First-principles data

## Os2PrSi2 (I4/mmm)
r2SCAN meta-GGA results
Pr-5d N(E_F) per eV per Pr atom: 0.50
Os-5d N(E_F) per eV per Os atom: 0.62
Si-3p N(E_F) per eV per Si atom: 0.15

## FeSbSe(010) (P2_1/c), film thickness 12.1 Å
HSE06 hybrid DFT results
conduction band minimum below the vacuum level: 4.33 eV

## CuSr2Ge2 (C2/m)
r2SCAN meta-GGA results
ω_p: 2.45 eV
rms electron group velocity at E_F: 3.38 ×10⁵ m/s
ρ_0 × λ: 30.3 ×10⁻¹⁶ Ω m²
minimum plasma frequency: 1.58 eV
largest intraband plasma frequency: 3.32 eV
figure of merit ρλ along the optimal transport axis: 19.4 ×10⁻¹⁶ Ω m²

## TiIn3Hg2Cl6 (C2/m)
HSE06 hybrid DFT results
maximum magnitude of the atomic-sphere moment μ(Ti): 0.84 μ_B

## Ca2Sb2S5 (P2_1/c), lithium replacing calcium, Wyckoff site 4e at 0.11, 0.22, 0.31, growth conditions giving the lowest defect formation energy
r2SCAN+rVV10 with HSE06 band edges results
formation energy in the +1 charge state with the Fermi level at the valence band maximum: 1.04 eV
formation energy in the 0 charge state with the Fermi level at the valence band maximum: 0.93 eV
formation energy in the -1 charge state with the Fermi level at the valence band maximum: 0.96 eV

## GaIr4MgSc2 (P4/mmm)
r2SCAN meta-GGA results
modulus of rigidity: 88.9 GPa
Young's modulus: 231 GPa
Poisson coefficient: 0.30
mass density: 12.9 g cm⁻³
bulk modulus of elasticity: 189 GPa
universal anisotropy index A^U: 0.07

## Am2(CO3)2(C2O4)·2H2O (Amm2)
r2SCAN meta-GGA results
valence band effective density of states N_v at room temperature: 3.9e+20 cm⁻³
splitting between the top valence band and the next same-spin band: 0.00 eV
absolute energy difference between the majority- and minority-spin VBMs: 2.23 eV

## tetragonal BiOCl (P4/nmm)
HSE06+D3 results
calculated band gap E_g: 3.61 eV
measured: band gap = 3.44 eV

## SnAlY (Cmcm), recoil-free γ-ray resonance absorption by tin-119
r2SCAN meta-GGA results
tin isomer shift referenced to SnO2 or CaSnO3: 1.86 mm/s
Mössbauer quadrupole splitting of tin: -0.89 mm/s
principal EFG component V_zz at the Sn site: 10.7 ×10²¹ V/m²
tin electric field gradient (EFG) asymmetry parameter: 0.06

## Au2GeTe2 (P2_1/c)
r2SCAN+rVV10 results
minimum Au–Ge interatomic distance: 2.56 Å
minimum Au–Te interatomic distance: 2.63 Å

## KBeTiS3 (Cmcm)
HSE06 hybrid DFT results
calculated smallest direct gap: 1.62 eV

## CdBeSi2P4 (I-4)
r2SCAN meta-GGA results
phonon frequency ω of the mode with the highest Raman intensity: 315 cm-1
percentage of the total Raman spectral area in the strongest line: 30
Raman efficiency of the strongest peak: 1300 ×10⁻⁹ per cm per sr
summed Raman efficiency ΣS_i (all peaks): 4300 ×10⁻⁹ per cm per sr
average electronic permittivity ε_el: 9.38

## AlTaZrC (P6_3mc)
DFT (PBEsol) results
heat of formation: -0.67 eV per atom

## BiSbTe4 (P3m1)
r2SCAN meta-GGA results
magnetic moment per atom: 0.00 Bohr magnetons per atom

## ZrSi2-type hafnium disilicide, single selenium impurity atom
r2SCAN meta-GGA results
remark: it replaces Si; with a chemical potential of 0.0 eV for the replaced atom
solution energy E_sol (elemental solute reference): 0.77 eV

## RuTiZr (P4/nmm)
r2SCAN meta-GGA results
Fermi-level density of states: 0.95 per eV per atom

## ordered Rb1.5K0.5Po (P-4m2)
DFT (PBEsol) results
heat of formation: -0.86 eV per atom

## BeSe (beryllium selenide) (P4_2/mnm), n-type conduction
HSE06+SOC results
maximum PF/τ at room temperature: 5.5 ×10¹⁰ W/(m K² s)
maximum PF/τ at 600 K: 20 ×10¹⁰ W/(m K² s)
maximum PF/τ at 900 K: 44 ×10¹⁰ W/(m K² s)

## Bi2AuRb2Cs3 (R-3m)
r2SCAN+rVV10 results
effective mass of conduction electrons within the a–b plane: 0.21 m₀
electron effective mass along c: 0.16 m₀

## Pd6La2Ge (R-3m)
r2SCAN meta-GGA results
avg. Bader vol. (La): 20.2 Å3
avg. Bader vol. (Pd): 19.3 Å3
avg. Bader vol. (Ge): 15.4 Å3

## TaV5 (P63/mmc)
r2SCAN meta-GGA results
Ta-5d N(E_F) per eV per Ta atom: 0.61
V-3d N(E_F) per eV per V atom: 0.97

## Zr2Au4Al3 (Cmce)
r2SCAN meta-GGA results
Fermi-level density of states: 0.51 per eV per atom

## InGaZnO4 (indium gallium zinc oxide) (P2/m), complex formed by aluminum replacing gallium and a zinc monovacancy, ordered alloy structure
r2SCAN meta-GGA results
remark: Al_Ga–v_Zn can rearrange into a lower defect
binding energy (energy cost of separating the pair) for Al_Ga[0] + V_Zn[-2] → (Al_Ga-V_Zn)[-2]: 0.05 eV

## C4H6N11NaO2 (C2/c), electrons
HSE06+SOC results
Seebeck coefficient S at T = 600 K and doping concentration 1e+18 cm⁻³: -749 μV/K
Seebeck coefficient S at T = 600 K and doping concentration 1e+19 cm⁻³: -550 μV/K
Seebeck coefficient S at T = 600 K and doping concentration 1e+20 cm⁻³: -352 μV/K
Seebeck coefficient S at T = 600 K and doping concentration 1e+21 cm⁻³: -152 μV/K

## C13H20O4 (C2)
HSE06 hybrid DFT results
calculated smallest direct gap: 6.63 eV
calculated band gap with SOC: 6.60 eV

## CeUH2Br4 (P-6m2)
HSE06 hybrid DFT results
calculated band gap E_g: 2.40 eV

## LiMoO2 (C2/m)
r2SCAN+U results
energy above the convex hull: 0.0 meV/atom
mass density: 5.53 g cm⁻³

## CuCrO4 (Cmcm)
r2SCAN+U results
maximum magnetic moment on an individual atom: 0.68 μ_B
saturation magnetisation μ_0M_s: 0.00 T
min(E_non-FM) − E_FM: -6.3 meV per magnetic atom

## SnInAg5 (P4/mmm)
r2SCAN meta-GGA results
reflectance trough wavelength: 510 nm
R_min at the reflectivity dip: 62 %

## GaAs/GaAs0.375P0.625 on GaAs(001)
HSE06+SOC results
conduction-band offset (GaAs0.375P0.625 minus GaAs): 0.215 eV
valence-band offset (GaAs minus GaAs0.375P0.625): 0.162 eV
calculated energy gap of GaAs: 1.30 eV
calculated energy gap of GaAs0.375P0.625: 1.68 eV

## In2AsP (P-4m2)
HSE06 hybrid DFT results
HSE06 frequency of the strongest IR mode: 302 cm-1
maximum IR mode intensity calculated with HSE06: 589 km/mol per formula unit
volume-normalised total infrared band strength at the HSE06 level: 12.07 km/mol per Å³
fraction of the total IR intensity in the strongest line (HSE06): 45 %
HSE06 maximum zone-center phonon frequency without the non-analytical term correction: 302 cm-1

## Ir2V4NbZr (Pm)
r2SCAN meta-GGA results
density of states within about 0.4 eV of the Fermi energy: 0.748 states/eV per atom
formation energy referenced to the P-4m2 phases of ZrNb5Ir2 and ZrV5Ir2: 17.55 meV/atom